Calculated properties

When the Heusler Co₂HfAl(111) surface (terminated by half a layer of Hf, with Co beneath) is calculated with r²SCAN, the surface formation energy is 2.87 J/m².
We ran r2SCAN+U on the RbCrV₂O₇(210) surface (P2/c) (terminated by 2 O, with O beneath) and found that its surface formation energy is 0.72 J/m².
We ran r²SCAN on the erbium oxyhydroxide(100) surface (P2₁/m) (H-terminated, with 2 O beneath) and found that its surface formation energy is 0.75 J/m².
We ran r2SCAN+SOC on the La₃Ru₂Cu₄(110) surface (C2/m) (film thickness 7.8 Å) and found that its surface formation energy is 1.10 J/m².